Task: estimate the r2SCAN result for PbZrO3 [Pbam].
Answer: compliances at 0 K (S11) 6.90 1/TPa, compliances at 0 K (S22) 5.07 1/TPa, compliances at 0 K (S33) 5.35 1/TPa, compliances at 0 K (S12) -1.64 1/TPa, compliances at 0 K (S13) -1.21 1/TPa and compliances at 0 K (S23) -1.64 1/TPa

Task: estimate the r²SCAN+rVV10 result for In$_2$GeSe [I-42d].
Answer: compliances at 0 K (S11 + S12) 15.8 1/TPa, compliances at 0 K (S13) -8.88 1/TPa and compliances at 0 K (S33) 24.0 1/TPa

Task: estimate the r2SCAN result for Nb3AsTe3 [P63/m].
Answer: compliances at 0 K (S11 + S12) 8.30 1/TPa, compliances at 0 K (S13) -3.35 1/TPa and compliances at 0 K (S33) 11.4 1/TPa

Q: What does r2SCAN give for silica (SiO$_2$) [C222$_1$]?
A: The compliances at 0 K (S11) is 18.0 1/TPa, the compliances at 0 K (S22) is 13.6 1/TPa, the compliances at 0 K (S33) is 17.9 1/TPa, the compliances at 0 K (S12) is -0.67 1/TPa, the compliances at 0 K (S13) is 7.14 1/TPa and the compliances at 0 K (S23) is -4.86 1/TPa.

Q: What does r2SCAN give for V$_3$B$_2$ [P4/mbm]?
A: The compliances at 0 K (S11 + S12) is 1.68 1/TPa, the compliances at 0 K (S13) is -0.48 1/TPa and the compliances at 0 K (S33) is 2.37 1/TPa.